Simulation summary

When epsilon-TiH<sub>2</sub> in I4/mmm is calculated with PET-OMat-S (machine-learned potential), the energy relative to the fluorite phase is -0.65 meV/atom.